With PBE, we obtain for Li₂BaBi₂ (space group #139) a unit cell volume (Z = 4) of 572.8 Å³ and a volume per atom of 28.64 Å³.
With r2SCAN, we obtain for Ag₂CuP₄O₁₂ (space group #15) a unit cell volume of 973.6 Å³ and a number of formula units Z of 4.
Calculations on MoZrSeTe₃ (space group #156) with rVV10 yield a unit cell volume (Z = 2) of 332.1 Å³ and a volume per atom of 27.68 Å³.
Calculations on NbMoCN (space group #160) with LDA yield a unit cell volume (hexagonal axes, Z = 3) of 126.0 Å³.
With PET-MAD-S 1.6+D3(BJ) (machine-learned potential), we obtain for In8Te2Se3S3 (space group P3m1) a unit cell volume of 470.3 Å³ and a number of formula units Z of 1.
Calculations on W3Ti (space group P4/mmm) with r2SCAN yield a unit cell volume of 63.40 Å³ and a number of formula units Z of 1.
With PBEsol, we obtain for InAlNSb (space group #160) a unit cell volume (hexagonal axes, 12 atoms) of 255.7 Å³.
With PBEsol, we obtain for nickel (space group #225) a unit cell volume of 41.68 Å³ and a number of atoms in the cell of 4.
With r²SCAN+U, we obtain for CuMg₂Co₃O₈ (space group #160) a unit cell volume (hexagonal axes) of 402.8 Å³ and a number of atoms in the cell of 42.
Calculations on CoAlB₃O₇(OH) (space group #42) with r2SCAN yield a unit cell volume (Z = 8) of 793.0 Å³.
With rVV10, we obtain for BiSc3Te6 (space group R3m) a unit cell volume (hexagonal axes) of 961.3 Å³, a number of formula units Z of 3 and a volume per atom of 32.04 Å³.
With SevenNet-0 (machine-learned potential), we obtain for ordered NbAs₀.₅P₀.₅ (space group #44) a unit cell volume of 137.3 Å³, a number of atoms in the cell of 8 and a volume per atom of 17.17 Å³.
With GFN1-xTB (tight binding), we obtain for hcp ruthenium metal a unit cell volume of 28.12 Å³, a number of atoms in the cell of 2 and a volume per atom of 14.06 Å³.
Calculations on VW₂O₆ (space group #136) with r2SCAN yield a unit cell volume of 193.9 Å³ and a number of formula units Z of 2.
With r²SCAN+rVV10, we obtain for Cu₉Sc₅Se₁₂ (space group #157) a unit cell volume (Z = 1) of 504.1 Å³ and a volume per atom of 19.39 Å³.
With PET-OMAD-S (machine-learned potential), we obtain for Hf3C2N (space group C2/m) a unit cell volume (24 atoms) of 287.0 Å³.
Calculations on BaFe₃As₃ (space group #11) with r2SCAN yield a unit cell volume of 291.6 Å³ and a number of formula units Z of 2.
Calculations on Pd₂CoAu (space group #123) with PBEsol yield a unit cell volume (Z = 1) of 56.99 Å³.
With r2SCAN, we obtain for Nb6TaZn (space group I4/mmm) a unit cell volume (16 atoms) of 282.7 Å³.
Calculations on hcp metallic lithium (space group #194) with PBEsol yield a unit cell volume (2 atoms) of 40.45 Å³ and a volume per atom of 20.23 Å³.
With GAM, we obtain for Ca₂ZnO₂ClBr (space group #107) a unit cell volume (Z = 2) of 270.4 Å³.
Calculations on CoSc₇Cl₁₂ (space group #148) with r²SCAN+rVV10 yield a unit cell volume (hexagonal axes) of 1361 Å³ and a number of atoms in the cell of 60.
Calculations on TiNbMo5 (space group Fmm2) with r2SCAN yield a unit cell volume of 450.5 Å³, a number of formula units Z of 4 and a volume per atom of 16.09 Å³.
With PBE, we obtain for Tm2Fe12Co5 (space group R-3m) a unit cell volume (hexagonal axes) of 750.1 Å³ and a number of formula units Z of 3.
Calculations on RbCd₂BO₃BrCl (space group #146) with r2SCAN yield a unit cell volume (hexagonal axes, 27 atoms) of 713.1 Å³.
With r2SCAN, we obtain for Sr2CuO4 (space group I4/mmm) a unit cell volume of 181.7 Å³ and a number of formula units Z of 2.
With r2SCAN, we obtain for YMgPd₄Ga₂ (space group #166) a unit cell volume (hexagonal axes) of 401.0 Å³ and a number of formula units Z of 3.
With PET-OMat-S (machine-learned potential), we obtain for L10 NiCu a unit cell volume of 22.37 Å³, a number of formula units Z of 1 and a volume per atom of 11.19 Å³.
Calculations on Cu4SnTe4 (space group P-1) with r²SCAN+rVV10 yield a unit cell volume of 1768 Å³ and a number of atoms in the cell of 72.
With PBEsol, we obtain for CrBiTe₂ (space group #166) a unit cell volume (hexagonal axes) of 337.9 Å³ and a number of atoms in the cell of 12.
With r2SCAN, we obtain for L21 Pd₂HfIn a unit cell volume of 280.5 Å³ and a number of atoms in the cell of 16.
Calculations on HfRuCoGa (space group #216) with HSE06 yield a unit cell volume (16 atoms) of 227.9 Å³.